Computed values

DFT (r2SCAN) gives orthorhombic Ge4 Sc2 V3 (space group Pnma, No. 62) a Sc 3d electron count per atom (filled states) of 2.0, a band center ε_3d − EF of occupied Sc states of -2.12 eV, a V 3d electron count per atom (filled states) of 4.0, a band center ε_3d − EF of occupied V states of -1.67 eV, a Ge 4s electron count per atom (filled states) of 1.4 and a band center ε_4s − EF of occupied Ge states of -9.21 eV.

r2SCAN+rVV10 predicts that orthorhombic Cl3 Ga1 Tl2 (space group Immm, No. 71) has a Tl 6s electron count per atom (filled states) of 1.9, an occupied Tl 6s band centre relative to the VBM of -3.95 eV, a Tl 6p electron count per atom (filled states) of 0.8, a Ga 4s electron count per atom (filled states) of 1.9, an occupied Ga 4s band centre relative to the VBM of -3.04 eV and a Ga 4p electron count per atom (filled states) of 0.8.

DFT (r2SCAN) gives orthorhombic Al1 La1 Mg1 Ni1 (space group Amm2, No. 38) an Al 3p electron count per atom (filled states) of 2.5 and a band center ε_3p − EF of occupied Al states of -2.43 eV.

r2SCAN+rVV10 gives triclinic Ge1 K4 Se6 Sn1 (space group P1, No. 1) a K 3p electron count per atom (filled states) of 6.0, an occupied K 3p band centre relative to the VBM of -12.98 eV, a Sn 5s electron count per atom (filled states) of 1.2, an occupied Sn 5s band centre relative to the VBM of -7.55 eV, a Sn 5p electron count per atom (filled states) of 2.1 and a Ge 4s electron count per atom (filled states) of 1.3.

DFT (r2SCAN) predicts that orthorhombic Ga3 In1 Nb12 (space group Pmmm, No. 47) has a Nb 4d electron count per atom (filled states) of 4.2, a band center ε_4d − EF of occupied Nb states of -1.86 eV, an In 5s electron count per atom (filled states) of 1.0, a band center ε_5s − EF of occupied In states of -6.55 eV, an In 5p electron count per atom (filled states) of 2.3 and a band center ε_5p − EF of occupied In states of -2.63 eV.

DFT (r2SCAN) gives orthorhombic As1 O1 Sc1 Sr1 (space group Pmc21, No. 26) an O 2p electron count per atom (filled states) of 5.1 and an occupied O 2p band centre relative to the VBM of -4.04 eV.

DFT (r2SCAN) gives orthorhombic Ga3 La1 Pd1 (space group Cmcm, No. 63) a Ga 4s electron count per atom (filled states) of 1.1, a band center ε_4s − EF of occupied Ga states of -6.52 eV, a Ga 4p electron count per atom (filled states) of 2.0 and a band center ε_4p − EF of occupied Ga states of -3.18 eV.

DFT (r2SCAN) gives trigonal Ag1 As2 Ca1 Cu2 (space group P-3m1, No. 164) an As 4p electron count per atom (filled states) of 4.4 and a band center ε_4p − EF of occupied As states of -2.93 eV.

DFT (r2SCAN) predicts that Rb2BaPa2O7 (space group I4/mmm) has a Pa 5f electron count per atom (filled states) of 1.5, an occupied Pa 5f band centre relative to the VBM of -1.67 eV, an O 2p electron count per atom (filled states) of 4.8 and an occupied O 2p band centre relative to the VBM of -1.87 eV.

DFT (r2SCAN) gives monoclinic Ag1 Ba2 Sn1 (space group P21/m, No. 11) a Sn 5p electron count per atom (filled states) of 4.1 and a band center ε_5p − EF of occupied Sn states of -1.29 eV.

DFT (r2SCAN) gives cubic Ni24 Pt5 (space group I-43m, No. 217) a Ni 3d electron count per atom (filled states) of 8.8, a band center ε_3d − EF of occupied Ni states of -2.28 eV, a Pt 5d electron count per atom (filled states) of 9.1 and a band center ε_5d − EF of occupied Pt states of -3.68 eV.

DFT (r2SCAN) predicts that YAu2ZnGa (space group I-4m2) has an Y 4d electron count per atom (filled states) of 2.1, a band center ε_4d − EF of occupied Y states of -2.71 eV, an Au 5d electron count per atom (filled states) of 9.6, a band center ε_5d − EF of occupied Au states of -5.26 eV, a Zn 3d electron count per atom (filled states) of 10 and a band center ε_3d − EF of occupied Zn states of -7.63 eV.